DFT results

InSbTe$_{3}$ (R3m) by LDA → unit cell volume (hexagonal axes) 455.9 Å³, number of formula units Z 3
ZnRh$_{3}$ (P6$_{3}$/mmc) by PBEsol → unit cell volume 107.6 Å³, number of formula units Z 2
SrCo3O5 (Cmcm) by r2SCAN → unit cell volume (Z = 4) 366.1 Å³
L11 AgPt (R-3m) by r2SCAN → unit cell volume (hexagonal axes, 6 atoms) 96.12 Å³
Ac$_{4}$BaP$_{4}$S (I4/m) by r2SCAN → unit cell volume (Z = 2) 635.8 Å³, volume per atom 31.79 Å³
PtCo3Si4 (Pm) by PET-OMat-S (machine-learned potential) → unit cell volume 101.4 Å³, number of formula units Z 1
Ga$_{2}$Zr$_{2}$Hf (P4/mbm) by OFR2 → unit cell volume 192.0 Å³, number of formula units Z 2
MgIn2Se3S (P1) by PBEsol → unit cell volume (7 atoms) 189.7 Å³, volume per atom 27.09 Å³
Al$_{2}$MnV (F-43m) by r2SCAN → unit cell volume 203.0 Å³, number of atoms in the cell 16, volume per atom 12.69 Å³
CsHS (P21/m) by r2SCAN → unit cell volume 186.8 Å³, number of formula units Z 2, volume per atom 31.14 Å³
GaTeBr (Pnnm) by r²SCAN+rVV10 → unit cell volume 370.0 Å³, number of formula units Z 4, volume per atom 30.83 Å³
CdZn7Se8 (F-43m) by HSE06 → unit cell volume (64 atoms) 1526 Å³, volume per atom 23.85 Å³
Sm2O2(CO3) (Pbcn) by r2SCAN → unit cell volume (32 atoms) 418.9 Å³
BiNaSTe (R3m) by PBEsol → unit cell volume (hexagonal axes, Z = 3) 330.7 Å³
Ti$_{2}$MgCaO$_{6}$ (I-42m) by MACE-MPA-0 (machine-learned potential) → unit cell volume (Z = 2) 220.9 Å³
CuAsTe$_{3}$ (Cmc2$_{1}$) by PBEsol → unit cell volume 545.5 Å³, number of formula units Z 4